{"formula": "yttrium aluminum nitride (YAl₄N₅)", "sg": "I4/m", "xc": "PET-OMAD-S (machine-learned potential)", "volume of the unit cell (Z = 2) [Å³]": 194.1}
{"formula": "CdB", "sg": "P63/mmc", "xc": "GGA-PBEsol", "volume of the unit cell [Å³]": 59.28, "number of formula units Z": 2}
{"formula": "scandium gallium tungsten oxide (ScGaWO₆)", "sg": "P3̄1c", "xc": "HSE06", "unit cell volume [Å³]": 194.2, "number of atoms in the cell": 18}
{"formula": "hafnium niobium nitride (Hf₂Nb₃N₄)", "sg": "P3̄m1", "xc": "OFR2", "unit-cell volume (Z = 1) [Å³]": 107.6}